At the r2SCAN+rVV10 level, Li2HgSiSe4 (space group I-42m) shows a cell volume of 377.0 Å³, a number of atoms in the cell of 16 and a volume per atom of 23.56 Å³.